We ran r²SCAN on perovskite CrInO₃ and found that its largest altermagnetic splitting is 0.07 eV, its mean altermagnetic splitting is 0.014 eV and its lead of the best altermagnetic order over the best other is 3.4 meV per magnetic atom.
We ran r²SCAN on tetragonal Co₂BaO₃ (space group I4₁/amd) and found that its largest altermagnetic splitting is 0.26 eV and its mean altermagnetic splitting is 0.040 eV.
When tetragonal V₂AlO₄ (space group I4₁/amd) is calculated with r2SCAN+U, the largest altermagnetic splitting is 0.32 eV and the mean altermagnetic splitting is 0.068 eV.
We ran r2SCAN+U on NiMnO3 (space group Pnnm) and found that its largest altermagnetic splitting is 0.29 eV, its mean altermagnetic splitting is 0.045 eV and its lead of the best altermagnetic order over the best other is 2.5 meV per magnetic atom.